* U-V compound UV2 in P6/mmm, hexagonal: MACE-MPA-0 (machine-learned potential) (remark: doubtful: it relaxed to a cell whose proportions differ from the given one's by over 8%) cell volume 47.96 Å³, number of formula units Z 1
* gadolinium tantalum germanide GdTaGe in P4/nmm, tetragonal: r2SCAN cell volume (6 atoms) 128.5 Å³
* zinc selenide (ZnSe) in P4_2/mnm, tetragonal: SevenNet-0 (machine-learned potential) cell volume 199.2 Å³, number of formula units Z 4
* Al-Ni-Cu compound AlNi2Cu3 in P6/mmm, hexagonal: HSE06 cell volume (Z = 1) 76.57 Å³
* palladium gold telluride Pd2AuTe6 in C2/m, monoclinic: rev-vdW-DF2 cell volume (Z = 2) 453.6 Å³
* CdSn2CuO4 in P4mm: LDA cell volume (8 atoms) 112.8 Å³
* IrBa6P2I3 in C2/m, monoclinic: r2SCAN+rVV10 cell volume 926.6 Å³, number of formula units Z 2
* cesium iron aluminum selenide Cs2FeAlSe4 in C2, monoclinic: r2SCAN+rVV10 cell volume (Z = 2) 527.8 Å³
* LaCoAl4Si2 in P4/mmm: r2SCAN cell volume (8 atoms) 138.8 Å³
* delta-AuSn in P63/mmc: r2SCAN0 cell volume (Z = 2) 90.84 Å³
* Ba2Ca2Hg4BiSb3 in Cm: PBEsol cell volume (Z = 2) 713.3 Å³, volume per atom 29.72 Å³
* hafnium vanadium germanide Hf6V2Ge in C2/m, monoclinic: r2SCAN cell volume 1431 Å³, number of atoms in the cell 72, volume per atom 19.87 Å³
* germanium ditelluride (GeTe2) in P4_2/nmc, tetragonal: PBE+D3 cell volume 191.1 Å³, number of formula units Z 2, volume per atom 31.85 Å³
* t-tellurium: PBEsol+D3 cell volume (3 atoms) 95.00 Å³
* zircon (ZrSiO4): r2SCAN cell volume 262.7 Å³, number of formula units Z 4
* CrN in Pm-3m: r2SCAN cell volume (6 atoms) 55.98 Å³
* Ca-Y-Pt compound CaYPt2 in P4/mmm, tetragonal: MS0 cell volume 84.60 Å³, number of atoms in the cell 4
* InZnF3 in Pm-3m: PBEsol cell volume 69.20 Å³, number of formula units Z 1
* titanium vanadium carbide TiVC2 in R-3m, rhombohedral: PET-OMat-S (machine-learned potential) cell volume (hexagonal axes) 114.7 Å³, number of atoms in the cell 12, volume per atom 9.558 Å³
* ordered GeS0.5Se1.5 in Cm, monoclinic: r2SCAN+D3(BJ) cell volume (12 atoms) 342.1 Å³
* ruthenium carbide Ru7C in P6_3/mmc, hexagonal: r2SCAN cell volume 202.1 Å³, number of formula units Z 2
* manganese telluride (MnTe) in P6_3/mmc, hexagonal: SevenNet-l3i5 (machine-learned potential) (remark: not the ground state) cell volume (4 atoms) 91.30 Å³
* Ni2V2Ba2As3P in C2, monoclinic: r2SCAN cell volume 416.2 Å³, number of formula units Z 2, volume per atom 20.81 Å³
* Sr2AgF7 in P-1: r2SCAN cell volume 575.2 Å³, number of formula units Z 4
* B4 magnesium oxide: LDA cell volume (4 atoms) 46.87 Å³
* Na8SeO3 in Pm-3m, cubic: PET-OMAD-S (machine-learned potential) cell volume (Z = 1) 204.5 Å³
* rock-salt ZnS in Fm-3m: LDA cell volume 123.2 Å³, number of atoms in the cell 8
* Zr-Ru-Sn compound Zr2Ru3Sn in P-3m1, trigonal: PBEsol cell volume 99.35 Å³, number of formula units Z 1
* D022 Ni3Ta in I4/mmm, tetragonal: PBEsol cell volume (Z = 2) 95.21 Å³
* InNbP2O8 in C2/m, monoclinic: r2SCAN cell volume (24 atoms) 377.3 Å³
* barium hafnium chromium oxide Ba4HfCr3O12 in Cmmm, orthorhombic: PBE+U cell volume (40 atoms) 524.8 Å³
* CuGeP2 in Cm, monoclinic: SevenNet-0 (machine-learned potential) cell volume 155.0 Å³, number of formula units Z 2